Within AFQMC, barium phosphide (BaP3) [C2/m] is found to have a cohesive energy (E_coh) of 3.914 eV per atom. Within r2SCAN, NbTiSi2Sb2 [P4mm] is found to have a number of electrons in occupied 5s states per Sb atom of 1.6, a Sb 5s-band center vs. EF (occupied states) of -9.51 eV, a number of electrons in occupied 5p states per Sb atom of 3.3 and a Sb 5p-band center vs. EF (occupied states) of -3.31 eV. silver protactinium niobium oxide (AgPa2NbO8) [I-4] was studied in r2SCAN, where its ΔE_hull equals 37 meV per atom, its cohesive energy (E_coh) equals 6.81 eV per atom, its crystal density equals 8.32 g cm⁻³ and its spin-orbit-corrected formation energy per atom equals -3.095 eV per atom. Ba2(CN2)Br2 [C2/m] was studied in r²SCAN+rVV10 shifted to the HSE06 gap, where its long-wavelength refractive index equals 1.82, its high-frequency dielectric constant equals 3.32, its refractive index at 589 nm equals 1.86, its birefringence Δn at long wavelengths equals 0.220, its birefringence (λ = 589 nm) equals 0.243 and its reciprocal dispersive power equals 33. In2TeS [Pmn21] was studied in r2SCAN, where its lowest ω_opt(Γ) (< 0 if imaginary) equals 33.96 1/cm, its orientationally averaged electronic relative permittivity εr,∞ equals 9.776 and its static refractive index n(0) averaged over directions equals 3.127. C7H7CuINO [P212121] was studied in r²SCAN+rVV10, where its ratio of bulk modulus to shear modulus equals 2.15, its compressional wave velocity equals 2.86 km/s, its transverse wave speed cT equals 1.53 km/s, its mean sound speed equals 1.71 km/s, its Debye temp. equals 225 K and its glass limit of κ_lat equals 0.64 W m⁻¹ K⁻¹. Within r2SCAN, BaMgAg3 intermetallic [P63/mmc] is found to have an electric field gradient asymmetry η at the silver nucleus of 0.07. (C6H8N4)I2 [C2/m] was studied in r²SCAN+rVV10, where its ΔE_hull equals 240 meV per atom, its cohesive energy (E_coh) equals 4.42 eV per atom, its crystal density equals 2.62 g cm⁻³ and its spin-orbit-corrected formation energy per atom equals -0.062 eV per atom.